First-principles data

r²SCAN run on HfTa2Pd9 (I4/mmm) finished: reflectance (450 nm) = 55 %, reflectance (550 nm) = 51 %, reflectance (633 nm) = 51 %, reflectance (650 nm) = 50 %
r²SCAN run on lanthanum nickel gallium silicide LaNi2GaSi (#129) finished: reflectance (450 nm) = 41 %, reflectance (550 nm) = 51 %, reflectance (633 nm) = 54 %, reflectance (650 nm) = 55 %
r²SCAN run on hafnium nickel silicide Hf3Ni7Si4 (#12) finished: reflectance (450 nm) = 47 %, reflectance (550 nm) = 52 %, reflectance (633 nm) = 53 %, reflectance (650 nm) = 53 %
r²SCAN run on NdRhSi3 (I4mm) finished: reflectance (450 nm) = 51 %, reflectance (550 nm) = 55 %, reflectance (633 nm) = 56 %, reflectance (650 nm) = 56 %
r²SCAN run on intermetallic BaHfIr (#129) finished: reflectance (450 nm) = 40 %, reflectance (550 nm) = 48 %, reflectance (633 nm) = 54 %, reflectance (650 nm) = 53 %
r²SCAN+rVV10 run on strontium copper antimonide Sr3Cu2Sb4 (#12) finished: reflectance (450 nm) = 45 %, reflectance (550 nm) = 44 %, reflectance (633 nm) = 48 %, reflectance (650 nm) = 47 %
r²SCAN run on intermetallic Pd2Au2In3 (#65) finished: reflectance (450 nm) = 51 %, reflectance (550 nm) = 65 %, reflectance (633 nm) = 71 %, reflectance (650 nm) = 72 %
r²SCAN run on strontium hafnium ruthenium oxide Sr2HfRuO6 (#225) finished: reflectance (450 nm) = 17 %, reflectance (550 nm) = 13 %, reflectance (633 nm) = 11 %, reflectance (650 nm) = 10 %
r²SCAN run on calcium nickel platinum germanide CaNiPtGe2 (#119) finished: reflectance (450 nm) = 44 %, reflectance (550 nm) = 39 %, reflectance (633 nm) = 49 %, reflectance (650 nm) = 53 %
r²SCAN run on ordered MgGa0.5Al0.5 (#12) finished: reflectance (450 nm) = 82 %, reflectance (550 nm) = 78 %, reflectance (633 nm) = 75 %, reflectance (650 nm) = 75 %
r²SCAN run on PdTi3S6 (P-31c) finished: reflectance (450 nm) = 33 %, reflectance (550 nm) = 39 %, reflectance (633 nm) = 40 %, reflectance (650 nm) = 39 %
r²SCAN run on magnesium palladium telluride Mg2Pd9Te (#123) finished: reflectance (450 nm) = 59 %, reflectance (550 nm) = 63 %, reflectance (633 nm) = 60 %, reflectance (650 nm) = 60 %